Simulation summary

Crystal; Method; Remark; Barrier height ΦBn [eV]; Barrier height ΦBp [eV]
Sr5Si3 on Si(110); r2SCAN with HSE06 band edges; -; 0.453; 0.666
Ga2AsP(001) with a Gd3Si5 overlayer; r2SCAN with HSE06 band edges; "this method failed a lab check: a barrier's change between two contacts on one III–V crystal; this method failed a lab check: a barrier's change between two nitrides or other such compounds on Si or Ge; 4f levels left out"; 0.54; 1.27
AlGaN2(0001) with a thallium overlayer; r2SCAN with HSE06 band edges; this method failed its lab check; 1.34; 2.84
tantalum triselenide (001) on CdZnTe2(112) [zincblende (110)]; r2SCAN+rVV10 with HSE06 band edges; this method failed a lab check: a barrier's change between two metals on one substrate; 0.97; 0.56
P6/mmm YSi2(10-10) on P63/mmc Na3As(10-11); r2SCAN+rVV10 with HSE06 band edges; this method failed a lab check: a barrier's change between two metals on one substrate; -0.08; 0.80
aluminum antimonide (110) with a Hf4CuSi4 overlayer; r2SCAN with HSE06 band edges; this method failed its lab check; 0.79; 0.78
ZrNi2Si2 on ZnO(10-10); r2SCAN with HSE06 band edges; this method failed its lab check; -0.11; 2.61
niobium digermanide (0001) on silver sulfate (001); r2SCAN+rVV10 with HSE06 band edges; this method failed a lab check: a barrier's change between two metals on one substrate; 1.14; 2.02
monolayer SnS on Pt(111); r2SCAN+rVV10 with HSE06 band edges; "the sheet didn't stay whole; this method failed a lab check: a barrier's change between two contacts, against spectra"; 0.994; 1.144
Fm-3m Fe3Si(100) on Pmna PdP2O6(210); r2SCAN+rVV10 with HSE06 band edges; this method failed a lab check: a barrier's change between two metals on one substrate; 2.77; 1.19
NiGa on diamond(001); r2SCAN with HSE06 band edges; this method failed its lab check; 4.74; 0.56
tantalum disulfide/1L-SnSe2 junction; r2SCAN+rVV10 with HSE06 band edges; this method failed a lab check: a barrier's change between two contacts, against spectra; 0.911; 0.524